Computed values

1. hexagonal MgMo3O8Sr in #186, temperature: 300: Boltzmann equation in r²SCAN+U mean lattice thermal conductivity at 300 K by the Boltzmann equation in r2SCAN+U 8.74 W/(m K), lattice thermal conductivity in r2SCAN+U at 300 K in the worst direction 3.51 W/(m K), ratio of the lattice thermal conductivity in r2SCAN+U at 300 K in the best direction to that in the worst 3.2, mean width of the phonons, as a share of their frequency, in r2SCAN+U at 300 K 1.7 %, share of the lattice thermal conductivity that is tunnelling between modes at 300 K by the Boltzmann equation in r2SCAN+U 4.00 %